PtTa (space group P4/nmm) | PET-OMat-S (machine-learned potential) | min. optical phonon freq. at Γ (imag. as negative): 103.9 cm-1
Ba2ErPO6 (space group Fm-3m) | MACE-MPA-0 (machine-learned potential) | min. optical phonon freq. at Γ (imag. as negative): 121.9 cm-1
Au2Pd3Mg (space group P-3m1), lattice fixed to that of MgPd3Cu2 | DFT (r2SCAN) | min. optical phonon freq. at Γ (imag. as negative): 101.8 cm-1
Al5Nb (space group R-3c) | PET-OMAD-S (machine-learned potential) | min. optical phonon freq. at Γ (imag. as negative): 154.7 cm-1
Mn2FeCo (space group Pmm2), at 4 GPa | DFT (r2SCAN) | min. optical phonon freq. at Γ (imag. as negative): 169.8 cm-1
NbSr2O4 (space group I4/mmm), [110] axis strained uniaxially by +1% | DFT (r2SCAN) | min. optical phonon freq. at Γ (imag. as negative): 86.98 cm-1
Rb2Ag2SeTe (space group P-6m2), -2% biaxial strain in the (10-10) plane | vdW-DF3-opt2 | min. optical phonon freq. at Γ (imag. as negative): 42.51 cm-1
BeCd3N2O (space group P4/mmm) | DFT (PBEsol) | min. optical phonon freq. at Γ (imag. as negative): 62.96 cm-1
Ti2Rh (space group I4/mmm), +1% biaxial strain in the (100) plane, other dimensions held | DFT (r2SCAN) | min. optical phonon freq. at Γ (imag. as negative): 166.1 cm-1
VTa2 (space group P4/nmm), lattice fixed to that of Ta2Mo | hybrid DFT (HSE06) | min. optical phonon freq. at Γ (imag. as negative): 45.63 cm-1
LuSb2O4Cl (space group P4/mmm), ε_biax = +2.4% in the (100) plane, all other strains zero | DFT (PBEsol) | min. optical phonon freq. at Γ (imag. as negative): 61.35 cm-1 | average ε_∞: 6.108 | long-wavelength refractive index n_∞ averaged over polarisation directions: 2.471
α-copper gallium oxide, +1% (10-10) biaxial strain | DFT (PBEsol) | min. optical phonon freq. at Γ (imag. as negative): 130.1 cm-1